Calculated properties

| Formula | Symmetry | Functional | Isochoric specific heat capacity (298 K) [J g⁻¹ K⁻¹] |
|---|---|---|---|
| PrKSiS4 | P21, monoclinic | r2SCAN+rVV10 | 0.458 |
| OsCl4 | Cmmm, orthorhombic | r2SCAN+rVV10 | 0.341 |
| AuNa2RbO2 | Pnnm, orthorhombic | DFT-r2SCAN | 0.370 |
| CaV2P3O12 | C2, monoclinic | r2SCAN+U | 0.690 |
| Ba2HOAt | C2/m | r2SCAN+rVV10 | 0.206 |
| LiAsSe2 | Cc, monoclinic | DFT-r2SCAN | 0.394 |
| CuGaGeS4 | I-4 | DFT-r2SCAN | 0.465 |
| SnSe2 | R-3m | r2SCAN+rVV10 | 0.259 |
| CrFeMgO4 | Imma, orthorhombic | r2SCAN+U | 0.654 |
| MgZnV4O10 | Amm2 | r2SCAN+U | 0.642 |
| MgCa2AsP | Cmc21, orthorhombic | DFT-r2SCAN | 0.547 |
| GaInZnTe4 | I-4, tetragonal | r2SCAN+rVV10 | 0.222 |
| artroeite (PbAlO2H2F3) | - | r2SCAN+rVV10 | 0.456 |
| TiMn2CoO6 | R3, rhombohedral | r2SCAN+U | 0.611 |
| CaMn2O4 | Pbcm | r2SCAN+U | 0.629 |
| Ga5As3S3 | Pmm2 | DFT-r2SCAN | 0.374 |
| Cu2BaSiSeS3 | P1, triclinic | DFT-r2SCAN | 0.385 |
| VCaF4 | I41md, tetragonal | r2SCAN+U | 0.768 |
| Cs2Mn3Se4 | Ibam | r2SCAN+rVV10 | 0.289 |
| Ba2VB2O6 | C2/m, monoclinic | r2SCAN+U | 0.430 |
| SrNi2TeO6 | R3 | r2SCAN+U | 0.452 |
| ZnCa5O6 | C2/m, monoclinic | DFT-r2SCAN | 0.696 |
| SnPd2O6 | C2/m, monoclinic | r2SCAN+rVV10 | 0.374 |
| Cr3AlMn2S8 | R-3m, rhombohedral | DFT-r2SCAN | 0.558 |